Computed values

Q: What does r2SCAN + SOC give for hole carriers in lutetium gold silicide LuAuSi in P$\bar{6}$m2, #187 (remark: The undoped crystal's own electrons and holes change the coefficient by 10 μV/K or more up to 10²⁰ per cm³ at 300 K, up to 10²⁰ at 600 K and up to 10²¹ at 900 K, and the second set's often at heavier doping and lower temperature too. Those values, of which some even have their sign reversed, hang on the overlap, and on giving electrons and holes the same relaxation time. r2SCAN can close a real gap. HSE06 gives these bands no gap)?
A: The thermopower at 900 K for a doping level of 1e+18 cm⁻³ is -22 uV/K, the thermopower at 900 K for a doping level of 1e+19 cm⁻³ is -22 uV/K, the thermopower at 900 K for a doping level of 1e+20 cm⁻³ is -19 uV/K and the thermopower at 900 K for a doping level of 1e+21 cm⁻³ is 12 uV/K.

Q: What does r²SCAN give for CuCrTiS4 in Imma?
A: The G is 43 GPa and the Young's modulus is 112 GPa.

Q: What does r²SCAN give for Pd5Zn2In in Pbam?
A: The n(In 5p) per atom summed over filled states is 2.3 and the mean energy of the filled indium 5p states measured from the Fermi level is -3.54 eV.

Task: estimate the r²SCAN result for the lutetium copper oxide LuCuO$_3$ in Pnma, #62 (remark: without LO-TO splitting).
Answer: highest optical phonon frequency at Γ 649 cm^-1

Task: estimate the HSE06 result for O$_{\mathrm{As}}$ in Zn$_2$Ge$_2$As$_3$P in C2, #5 (2a position with (x, y, z) = (0, 0.74, 0)).
Answer: E(+1/-1) - E$_{VBM}$ 0.67 eV and E$_{CBM}$ - E(+1/-1) 0.68 eV

Q: What does r2SCAN+rVV10 give for NdAlO$_3$(0001) (R$\bar{3}$c) grown on Al$_2$O$_3$(01$\bar{1}$2) (R$\bar{3}$c)?
A: The interface separation energy is 2.00 J m⁻², the shortest distance across the interface is 1.85 Å and the interfacial dipole is -1.57 eV.

Task: estimate the r2SCAN+U+rVV10 result for Mn$_5$Ge$_3$Br$_{16}$ in Cm, #8.
Answer: n(Mn 3d) per atom summed over filled states 5.2, band center ε_3d − E$_{VBM}$ of occupied Mn states -3.69 eV, n(Ge 4s) per atom summed over filled states 2.0, band center ε_4s − E$_{VBM}$ of occupied Ge states -6.13 eV, n(Ge 4p) per atom summed over filled states 1.6 and n(Br 4p) per atom summed over filled states 5.5

Experimentally, HgCl2 (Pnma) has a band gap of 4.4 eV.
Q: What does r2SCAN-L give for corrosive sublimate in Pnma, #62?
A: The calculated smallest direct gap is 2.94 eV.

Q: What does r2SCAN + SOC give for CsScSnF6 in P3?
A: The electronic band gap at the r2SCAN+SOC level is 5.08 eV.

Task: estimate the r2SCAN+U result for the strontium yttrium molybdenum oxide Sr$_2$YMoO$_6$ in C2/m, #12.
Answer: n(Y 4d) per atom summed over filled states 1.3, band center ε_4d − E$_{VBM}$ of occupied Y states -3.89 eV, n(Mo 4d) per atom summed over filled states 3.5, band center ε_4d − E$_{VBM}$ of occupied Mo states -4.85 eV, n(O 2p) per atom summed over filled states 5.0 and band center ε_2p − E$_{VBM}$ of occupied O states -3.35 eV

Task: estimate the r2SCAN+rVV10 result for GdAuTe2 in P-421m.
Answer: m$_h$ (∥ ab) 0.40 m_e and effective mass of holes in the c direction 0.50 m_e

Q: What does r²SCAN give for a crystalline OsPd gate on HfO$_2$ (remark: a learned potential made the glass; this method failed its lab check)?
A: The effective workfunction Φ$_{eff}$ is 4.676 eV.